Calculated properties

## SnPtRh$_2$ (P4/mmm, tetragonal)
r²SCAN results
E$_f$: -0.3 eV atom⁻¹

## Zn$_4$Ag$_4$Au (I4/mmm, tetragonal)
HSE results
E$_f$: -0.1 eV atom⁻¹

## InLaGe (Cmcm, orthorhombic)
r²SCAN results
E$_f$: -0.7 eV atom⁻¹

## K2NpI4Cl2 (C2/m)
r²SCAN+U results
E$_f$: -1.7 eV atom⁻¹